{"formula": "CaGeF6", "sg": "Fm-3m", "xc": "r²SCAN", "remark": "has imaginary modes", "most negative phonon frequency [cm-1]": -36, "high-frequency edge of the phonon DOS [cm-1]": 692, "highest zone-center longitudinal optical phonon frequency [cm-1]": 692}